## C17H14O3S (space group No. 2)
r2SCAN+rVV10 results
C 2p PDOS per atom integrated over occupied states: 2.9
C 2p-band center vs. VBM (occupied states): -4.81 eV
H 1s PDOS per atom integrated over occupied states: 0.7
H 1s-band center vs. VBM (occupied states): -5.72 eV
O 2p PDOS per atom integrated over occupied states: 4.7
O 2p-band center vs. VBM (occupied states): -4.39 eV

## Sc2Cu3Ga (space group Fmmm)
r2SCAN results
Ga 4p PDOS per atom integrated over occupied states: 2.9
occupied Ga 4p band centre relative to E_F: -2.53 eV

## SnLaO (space group No. 129)
r2SCAN results
La 5d PDOS per atom integrated over occupied states: 1.4
occupied La 5d band centre relative to E_F: -3.97 eV
La 4f PDOS per atom integrated over occupied states: 0.2
occupied La 4f band centre relative to E_F: -3.42 eV
Sn 5s PDOS per atom integrated over occupied states: 1.5
occupied Sn 5s band centre relative to E_F: -6.72 eV

## YbB2O4 (space group No. 60)
r2SCAN results
Yb 5d PDOS per atom integrated over occupied states: 0.8
occupied Yb 5d band centre relative to E_F: -8.18 eV
Yb 4f PDOS per atom integrated over occupied states: 13.9
B 2p PDOS per atom integrated over occupied states: 0.8
occupied B 2p band centre relative to E_F: -9.51 eV

## C14H16CuN2O6 (space group No. 14)
r2SCAN+rVV10 results
N 2p PDOS per atom integrated over occupied states: 3.5
N 2p-band center vs. VBM (occupied states): -5.27 eV
H 1s PDOS per atom integrated over occupied states: 0.6
H 1s-band center vs. VBM (occupied states): -6.48 eV
Cu 3d PDOS per atom integrated over occupied states: 9.3
Cu 3d-band center vs. VBM (occupied states): -1.97 eV

## TaCoRhCu (space group Pmmm)
r2SCAN results
Cu 3d PDOS per atom integrated over occupied states: 9.6
occupied Cu 3d band centre relative to E_F: -3.66 eV

## Bi4ZnAg3Ba2 (space group No. 115)
r2SCAN+rVV10 results
Ba 5p PDOS per atom integrated over occupied states: 6.0
occupied Ba 5p band centre relative to E_F: -14.30 eV
Ag 4d PDOS per atom integrated over occupied states: 9.9
occupied Ag 4d band centre relative to E_F: -5.08 eV
Zn 3d PDOS per atom integrated over occupied states: 10
occupied Zn 3d band centre relative to E_F: -7.76 eV

## C16H10AuN6NaS6 (space group P21/c)
r2SCAN+rVV10 results
H 1s PDOS per atom integrated over occupied states: 0.6
H 1s-band center vs. VBM (occupied states): -6.57 eV
S 3p PDOS per atom integrated over occupied states: 3.9
S 3p-band center vs. VBM (occupied states): -3.54 eV

## Al3CuZr3Ge2 (space group No. 189)
r2SCAN results
Ge 4s PDOS per atom integrated over occupied states: 1.2
occupied Ge 4s band centre relative to E_F: -9.85 eV
Ge 4p PDOS per atom integrated over occupied states: 3.0
occupied Ge 4p band centre relative to E_F: -3.83 eV

## In3BiSr2O8 (space group No. 160)
r2SCAN results
Bi 6s PDOS per atom integrated over occupied states: 1.7
Bi 6s-band center vs. VBM (occupied states): -8.71 eV
Bi 6p PDOS per atom integrated over occupied states: 1.5
Bi 6p-band center vs. VBM (occupied states): -3.43 eV
In 5s PDOS per atom integrated over occupied states: 0.6
In 5s-band center vs. VBM (occupied states): -4.65 eV

## Zn2Pd5Sb (space group No. 42)
r2SCAN results
Pd 4d PDOS per atom integrated over occupied states: 9.4
occupied Pd 4d band centre relative to E_F: -3.12 eV
Zn 3d PDOS per atom integrated over occupied states: 10
occupied Zn 3d band centre relative to E_F: -7.48 eV
Sb 5s PDOS per atom integrated over occupied states: 1.6
occupied Sb 5s band centre relative to E_F: -10.48 eV

## Mg2NbPt3Bi3 (space group Cc)
r2SCAN results
Nb 4d PDOS per atom integrated over occupied states: 4.1
occupied Nb 4d band centre relative to E_F: -2.88 eV
Pt 5d PDOS per atom integrated over occupied states: 9.1
occupied Pt 5d band centre relative to E_F: -4.05 eV
Bi 6s PDOS per atom integrated over occupied states: 1.8
occupied Bi 6s band centre relative to E_F: -11.69 eV